DFT results

Formula; Symmetry; Method; Remark; Result
PrLaK2S4; P2/m; r²SCAN+rVV10; -; "volume of the unit cell 226.4 Å³; number of atoms in the cell 8; volume per atom 28.30 Å³"
Li2CoNiO4; C2/m; MACE-MPA-0 (machine-learned potential); -; "volume of the unit cell 140.0 Å³; number of formula units Z 2"
Li2SnV2O6; Pnma; r²SCAN+U; -; "volume of the unit cell 446.2 Å³; number of formula units Z 4"
SiSe2; Ibam; HSE06+D3; -; "volume of the unit cell 359.7 Å³; number of formula units Z 4"
Fe2O3; R-3c; PBEsol; doubtful: two programs disagree under PBEsol; "volume of the unit cell (hexagonal axes) 252.1 Å³; number of formula units Z 6"
In2ScNaF6; Fm-3m; PBE; -; "volume of the unit cell 666.0 Å³; number of atoms in the cell 40"
CuSnSb2; Cmmm; PBEsol; -; volume of the unit cell (Z = 2) 188.7 Å³
eta-Sn4Au; Ccce; PBEsol; -; "volume of the unit cell 498.0 Å³; number of formula units Z 4"
AuCs4H3; Pmmm; r²SCAN; -; "volume of the unit cell 299.6 Å³; number of formula units Z 1"
SrLiN; Pnma; r²SCAN; -; volume of the unit cell (12 atoms) 198.7 Å³
Hf2ZrO; C2; MACE-MPA-0 (machine-learned potential); -; "volume of the unit cell 280.3 Å³; number of formula units Z 4"
Ba2ZnSb2; Ibam; r²SCAN; -; "volume of the unit cell (Z = 4) 724.2 Å³; volume per atom 36.21 Å³"